Pb2ZnSi2O7 in P-421m | DFT (r2SCAN) | D_calc: 6.31 g/cm^3 | formation energy with respect to competing phases: 1 meV atom⁻¹ | cohesive energy of the solid: 5.28 eV/atom
tetragonal Al2Fe9V in P4/mmm | DFT (r2SCAN) (remark: elastically unstable) | D_calc: 6.97 g/cm^3
tetragonal Bi2SnMg in I-42d | r2SCAN+rVV10 | D_calc: 6.27 g/cm^3 | formation energy with respect to competing phases: 99 meV atom⁻¹ | cohesive energy of the solid: 2.62 eV/atom | N(EF): 0.00 per eV per atom
rhombohedral Th3As4 in R-3m | DFT-PBEsol | D_calc: 9.039 g/cm^3 | mean nearest-neighbour distance: 2.920 Å | a-axis length: 4.832 Å | cell parameter along the c axis: 27.14 Å | avg. 1NN shell distance (As site): 2.927 Å
amorphous Si77Al23 oxide | a learned potential | mass density ρm: 2.300 g/cm^3 | number of atoms per unit volume: 68.895 atoms/nm³ | mean cationic coordination number: 4.020
hexagonal GaInAc in P63mc | r2SCAN+rVV10 | D_calc: 7.92 g/cm^3 | formation energy with respect to competing phases: 26 meV atom⁻¹ | cohesive energy of the solid: 3.84 eV/atom | N(EF): 0.50 per eV per atom
monoclinic In2MgCu2S5 in Cm | vdW-DF-cx | D_calc: 4.20 g/cm^3 | formation energy with respect to competing phases: 35 meV atom⁻¹
rhombohedral PtCa4O6 in R-3c | DFT (r2SCAN) | D_calc: 5.34 g/cm^3 | cohesive energy of the solid: 5.40 eV/atom
monoclinic ScMnCdHoO6 in P21/c | r2SCAN+U | D_calc: 6.99 g/cm^3 | formation energy with respect to competing phases: 16 meV atom⁻¹
orthorhombic Ag2RuW in Ama2 | DFT (r2SCAN) | D_calc: 12.78 g/cm^3 | mean nearest-neighbour distance: 2.575 Å | a-axis length: 4.553 Å | b: 9.552 Å | cell parameter along the c axis: 5.981 Å | average distance from the Ag site to its 12 nearest neighbors: 2.881 Å
rhombohedral Sc2CO in R-3m | DFT (r2SCAN) | D_calc: 4.09 g/cm^3 | formation energy with respect to competing phases: 20 meV atom⁻¹ | cohesive energy of the solid: 6.75 eV/atom | N(EF): 0.02 per eV per atom
tetragonal NbSr2O4 in I4/mmm | DFT (r2SCAN) | D_calc: 5.40 g/cm^3 | formation energy with respect to competing phases: 28 meV atom⁻¹ | cohesive energy of the solid: 6.08 eV/atom | N(EF): 0.24 per eV per atom